DFT results

At the r²SCAN level, Zr6AlN (R-3) shows a cell volume V (hexagonal axes, Z = 3) of 480.3 Å³. At the PBE level, VN (P63/mmc) shows a cell volume V of 34.79 Å³ and a number of formula units Z of 2.